Simulation summary

With r²SCAN+U, we obtain for MnV(P2O7)2 [No. 1] a main component V_zz of the EFG tensor at Mn of -6.28 ×10²¹ V/m², an asymmetry parameter of the electric field gradient at Mn of 0.24, a magnitude of the Mn quadrupole coupling constant of 50.1 MHz, a highest pure quadrupole resonance frequency of manganese of 14.9 MHz, a main component V_zz of the EFG tensor at V of -1.40 ×10²¹ V/m² and an asymmetry parameter of the electric field gradient at V of 0.66. With r2SCAN meta-GGA, we obtain for BaMgB2O5 [C2] a main component V_zz of the EFG tensor at Ba of -8.39 ×10²¹ V/m², an asymmetry parameter of the electric field gradient at Ba of 0.39, a magnitude of the Ba quadrupole coupling constant of 47.9 MHz, a highest pure quadrupole resonance frequency of barium of 24.5 MHz, a main component V_zz of the EFG tensor at Mg of 3.84 ×10²¹ V/m² and an asymmetry parameter of the electric field gradient at Mg of 0.09.